r2SCAN and r2SCAN+rVV10 predicts that HfP2Se6 in R3 has a largest linear electro-optic coefficient of 1.27 pm/V, a largest EO figure of merit n³r of 28.9 pm/V and a highest n³r normalized by the relative permittivity in the field direction of 2.45 pm/V.
DFT (r2SCAN) predicts that SrCa2WO6 in R3, No. 146 has a largest linear electro-optic coefficient of 5.37 pm/V, a largest EO figure of merit n³r of 38.3 pm/V and a highest n³r normalized by the relative permittivity in the field direction of 2.41 pm/V.
DFT (r2SCAN) gives BaPd(IO3)4 in P1, No. 1 a largest linear electro-optic coefficient of 11.8 pm/V, a largest EO figure of merit n³r of 108 pm/V and a highest n³r normalized by the relative permittivity in the field direction of 11.2 pm/V.
DFT (r2SCAN) predicts that Dy3WO6(BO3) in P6_3, No. 173 has a largest linear electro-optic coefficient of 1.69 pm/V, a largest EO figure of merit n³r of 14.5 pm/V and a highest n³r normalized by the relative permittivity in the field direction of 0.92 pm/V.
DFT (r2SCAN) gives Sn3GeO5 in P21 a largest linear electro-optic coefficient of 6.96 pm/V, a largest EO figure of merit n³r of 91.3 pm/V and a highest n³r normalized by the relative permittivity in the field direction of 2.45 pm/V.
DFT (r2SCAN) predicts that Na4MgGe2Se6 in C2, No. 5 has a largest linear electro-optic coefficient of 1.53 pm/V, a largest EO figure of merit n³r of 19.4 pm/V and a highest n³r normalized by the relative permittivity in the field direction of 1.73 pm/V.
DFT (r2SCAN) gives LiMg(NH3)2(BH4)3 in P63/m a largest linear electro-optic coefficient of 0.00 pm/V, a largest EO figure of merit n³r of 0.00 pm/V and a highest n³r normalized by the relative permittivity in the field direction of 0.00 pm/V.
r2SCAN and r2SCAN+rVV10 gives GaAl2Sb3 in Cc, No. 9 a largest linear electro-optic coefficient of 3.14 pm/V, a largest EO figure of merit n³r of 122 pm/V and a highest n³r normalized by the relative permittivity in the field direction of 9.56 pm/V.
DFT (r2SCAN) predicts that ordered Cd0.5Zn0.5S in Pmn2_1, No. 31 has a largest linear electro-optic coefficient of 2.46 pm/V, a largest EO figure of merit n³r of 31.3 pm/V and a highest n³r normalized by the relative permittivity in the field direction of 3.39 pm/V.
DFT (r2SCAN) gives BaGeTeO6 in P312, No. 149 a largest linear electro-optic coefficient of 0.82 pm/V, a largest EO figure of merit n³r of 5.04 pm/V and a highest n³r normalized by the relative permittivity in the field direction of 0.47 pm/V.
DFT (r2SCAN) gives InAsO3 in R3m, No. 160 a largest linear electro-optic coefficient of 2.87 pm/V, a largest EO figure of merit n³r of 18.0 pm/V and a highest n³r normalized by the relative permittivity in the field direction of 2.88 pm/V.
r2SCAN and r2SCAN+rVV10 predicts that AgGaTeSe in Cc, No. 9 has a largest linear electro-optic coefficient of 8.19 pm/V, a largest EO figure of merit n³r of 220 pm/V and a highest n³r normalized by the relative permittivity in the field direction of 19.1 pm/V.